DFT results

r2SCAN+rVV10 with HSE06 band edges predicts that a V_Te center in Mg₂Cd₃TeS₄ (space group I4̄m2) has a zero-phonon line energy E_ZPL for capture of a hole by the defect with charge -1 of 1.07 eV, a Franck-Condon shift dFC for capture of a hole by a center of charge -1 of 0.42 eV, a mean phonon energy of the q → q + 1 hole-capture transition with q = -1 of 23 meV, a classical hole capture barrier from the configuration coordinate diagram (initial charge -1) of 0.25 eV, an Eem (radiative h⁺ capture, initial charge -1) of 0.65 eV and an emission linewidth at room temperature for hole capture by the -1 charge state of 0.36 eV.
r2SCAN with HSE06 band edges predicts that a Siᵢ center in wollastonite (calcium metasilicate) (space group P1̄) has a zero-phonon line energy E_ZPL for capture of an electron by the defect with charge +4 of 3.76 eV, a relaxation energy for electron capture in charge state +4 of 1.98 eV, an average phonon energy ⟨ħω⟩ for electron trapping at a defect of charge +4 of 25 meV, a lower bound on the HR factor for electron capture at charge +4 of 78.1, a classical nonradiative multiphonon (NMP) barrier for electron capture in charge state +4 of 0.40 eV and a luminescence peak if a centre of charge +4 captures an electron radiatively of 1.78 eV.
r2SCAN with HSE06 band edges gives a V_Si center in Cu₂CdSiTe₂S₂ (space group Fmm2) (remark: further charges may be stable) a zero-phonon line energy E_ZPL for capture of an electron by the defect with charge +1 of 0.80 eV, a relaxation energy for electron capture in charge state +1 of 0.49 eV, an average phonon energy ⟨ħω⟩ for electron trapping at a defect of charge +1 of 13 meV and a classical nonradiative multiphonon (NMP) barrier for electron capture in charge state +1 of 0.05 eV.
r2SCAN+rVV10 with HSE06 band edges predicts that a Cr_Ti center in Pb₂Ti₃O₈ (space group C2/m) (4h position, fractional coordinates 0, 0.26, 0.5) has a zero-phonon line energy E_ZPL for capture of an electron by the defect with charge 0 of 2.01 eV, a relaxation energy for electron capture in charge state 0 of 0.93 eV, an average phonon energy ⟨ħω⟩ for electron trapping at a defect of charge 0 of 69 meV, a lower bound on the HR factor for electron capture at charge 0 of 13.5, a classical nonradiative multiphonon (NMP) barrier for electron capture in charge state 0 of 0.31 eV and a luminescence peak if a centre of charge 0 captures an electron radiatively of 1.08 eV.
r2SCAN with HSE06 band edges predicts that a V_Sn center in zinc orthostannate (space group P4₁22) (remark: further charges may be stable) has a zero-phonon line energy E_ZPL for capture of a hole by the defect with charge -1 of 1.78 eV, a Franck-Condon shift dFC for capture of a hole by a center of charge -1 of 0.59 eV, a mean phonon energy of the q → q + 1 hole-capture transition with q = -1 of 31 meV, a lower bound on the electron–phonon coupling strength (Huang–Rhys S) for hole capture at defect charge -1 of 18.8, a classical hole capture barrier from the configuration coordinate diagram (initial charge -1) of 0.60 eV and an Eem (radiative h⁺ capture, initial charge -1) of 1.19 eV.
r2SCAN with HSE06 band edges gives a V_Ba center in barium zinc fluoride (space group Cmc2₁) (remark: further charges may be stable) a zero-phonon line energy E_ZPL for capture of an electron by the defect with charge -1 of 4.90 eV, a relaxation energy for electron capture in charge state -1 of 1.71 eV, an average phonon energy ⟨ħω⟩ for electron trapping at a defect of charge -1 of 60 meV, a lower bound on the HR factor for electron capture at charge -1 of 28.4, a classical nonradiative multiphonon (NMP) barrier for electron capture in charge state -1 of 1.49 eV and a luminescence peak if a centre of charge -1 captures an electron radiatively of 3.19 eV.
r2SCAN with HSE06 band edges predicts that a N_O center in LiAlSi₂O₆ (space group C2/c) (Wyckoff site 8f, x = 0.11, y = 0.42, z = 0.14) (remark: further charges may be stable) has a zero-phonon line energy E_ZPL for capture of an electron by the defect with charge 0 of 4.71 eV, a relaxation energy for electron capture in charge state 0 of 1.66 eV, an average phonon energy ⟨ħω⟩ for electron trapping at a defect of charge 0 of 82 meV, a lower bound on the HR factor for electron capture at charge 0 of 20.2, a classical nonradiative multiphonon (NMP) barrier for electron capture in charge state 0 of 1.39 eV and a luminescence peak if a centre of charge 0 captures an electron radiatively of 3.05 eV.
HSE06 predicts that a Co_In center in bixbyite indium sesquioxide (Wyck. 8a, frac. coords. 0 0 0) (remark: further charges may be stable) has a zero-phonon line energy E_ZPL for capture of an electron by the defect with charge +1 of 1.56 eV, a relaxation energy for electron capture in charge state +1 of 0.58 eV, an average phonon energy ⟨ħω⟩ for electron trapping at a defect of charge +1 of 66 meV, a lower bound on the HR factor for electron capture at charge +1 of 8.7, a classical nonradiative multiphonon (NMP) barrier for electron capture in charge state +1 of 0.42 eV and a luminescence peak if a centre of charge +1 captures an electron radiatively of 0.98 eV.
r2SCAN with HSE06 band edges gives Nb on Hf's site in HfOS (space group P213) a zero-phonon line energy E_ZPL for capture of a hole by the defect with charge 0 of 2.13 eV, a Franck-Condon shift dFC for capture of a hole by a center of charge 0 of 0.48 eV, a mean phonon energy of the q → q + 1 hole-capture transition with q = 0 of 59 meV, a lower bound on the electron–phonon coupling strength (Huang–Rhys S) for hole capture at defect charge 0 of 8.2, a classical hole capture barrier from the configuration coordinate diagram (initial charge 0) of 1.42 eV and an Eem (radiative h⁺ capture, initial charge 0) of 1.65 eV.
r2SCAN+rVV10 with HSE06 band edges predicts that a V_H center in C₆H₄Ag₂N₂O₅ (space group P2₁/c) (crystallographic site 4e, x/a = 0.16, y/b = 0.51, z/c = 0.37) has a zero-phonon line energy E_ZPL for capture of a hole by the defect with charge -1 of 1.57 eV.
r2SCAN with HSE06 band edges predicts that a Liᵢ center in calcite-type magnesium carbonate (remark: further charges may be stable) has a zero-phonon line energy E_ZPL for capture of a hole by the defect with charge 0 of 4.98 eV, a Franck-Condon shift dFC for capture of a hole by a center of charge 0 of 2.14 eV, a mean phonon energy of the q → q + 1 hole-capture transition with q = 0 of 99 meV, a lower bound on the electron–phonon coupling strength (Huang–Rhys S) for hole capture at defect charge 0 of 21.6, a classical hole capture barrier from the configuration coordinate diagram (initial charge 0) of 0.94 eV and an Eem (radiative h⁺ capture, initial charge 0) of 2.84 eV.
r2SCAN with HSE06 band edges predicts that a Si_N center in Si₂(CN₂)N₂ (space group Aea2) (site multiplicity 8, Wyckoff letter b, coordinates 0.03, 0.09, 0.06) (remark: further charges may be stable) has a zero-phonon line energy E_ZPL for capture of an electron by the defect with charge 0 of 1.89 eV, a relaxation energy for electron capture in charge state 0 of 0.59 eV, an average phonon energy ⟨ħω⟩ for electron trapping at a defect of charge 0 of 114 meV, a lower bound on the HR factor for electron capture at charge 0 of 5.2, a classical nonradiative multiphonon (NMP) barrier for electron capture in charge state 0 of 0.72 eV and a luminescence peak if a centre of charge 0 captures an electron radiatively of 1.30 eV.
r2SCAN+rVV10 with HSE06 band edges gives O on Cl's site in AuCl (space group I41/amd) a zero-phonon line energy E_ZPL for capture of an electron by the defect with charge 0 of 1.24 eV, a relaxation energy for electron capture in charge state 0 of 0.10 eV, a luminescence peak if a centre of charge 0 captures an electron radiatively of 1.15 eV and an emission FWHM at room temperature for electron capture in charge state 0 of 0.17 eV.
r2SCAN with HSE06 band edges gives a vanadium substitutional on Sc in ordered Sc₀.₂₅Ga₀.₇₅N (space group Cm) (remark: further charges may be stable) a zero-phonon line energy E_ZPL for capture of a hole by the defect with charge +1 of 1.84 eV, a Franck-Condon shift dFC for capture of a hole by a center of charge +1 of 0.56 eV, a mean phonon energy of the q → q + 1 hole-capture transition with q = +1 of 82 meV, a lower bound on the electron–phonon coupling strength (Huang–Rhys S) for hole capture at defect charge +1 of 6.8, a classical hole capture barrier from the configuration coordinate diagram (initial charge +1) of 0.73 eV and an Eem (radiative h⁺ capture, initial charge +1) of 1.28 eV.
r2SCAN with HSE06 band edges gives a V_S center in CuMg₂GaS₄ (space group I4̄2m) a zero-phonon line energy E_ZPL for capture of an electron by the defect with charge +2 of 1.93 eV, a relaxation energy for electron capture in charge state +2 of 1.27 eV, an average phonon energy ⟨ħω⟩ for electron trapping at a defect of charge +2 of 17 meV, a lower bound on the HR factor for electron capture at charge +2 of 75.5, a classical nonradiative multiphonon (NMP) barrier for electron capture in charge state +2 of 0.08 eV and a luminescence peak if a centre of charge +2 captures an electron radiatively of 0.65 eV.
HSE06 predicts that a Li_Sr center in strontium stannate (space group Imma) (remark: The perfect crystal gains by a distortion that a defect or a carrier set off in another calculation, so it is probably unstable at 0 K, and these numbers are for the undistorted form) has a zero-phonon line energy E_ZPL for capture of an electron by the defect with charge 0 of 2.80 eV, a relaxation energy for electron capture in charge state 0 of 1.26 eV, an average phonon energy ⟨ħω⟩ for electron trapping at a defect of charge 0 of 50 meV, a lower bound on the HR factor for electron capture at charge 0 of 25.4, a classical nonradiative multiphonon (NMP) barrier for electron capture in charge state 0 of 0.47 eV and a luminescence peak if a centre of charge 0 captures an electron radiatively of 1.54 eV.